Simulation summary

[PET-OMat-S (machine-learned potential)] NiCo₂Ir in Pmm2, no. 25: cell volume V (Z = 1) = 47.69 Å³, volume per atom = 11.92 Å³